rhombohedral Ba$_2$AuAs (space group R-3m) / MS2 (remark: doubtful: it includes the strain energy of another functional's geometry) / energy relative to the Fm-3m phase: 69.49 meV/atom